DFT results

formula, space group, functional, remark, net magnetic moment [μB per formula unit]
monoclinic Br7 Cl1 Mo2, Cm, HSE06 hybrid DFT, another spin order may be lower, 2.0
hexagonal Ga1 Ni2 Sc1, P6_3/mmc, r2SCAN meta-GGA, -, 0.00
tetragonal Ca1 P2 Si1, P4_12_12, HSEsol, -, 0.00
HoZnPO, R-3m, DFT (PBE), 4f moments left out, 0.00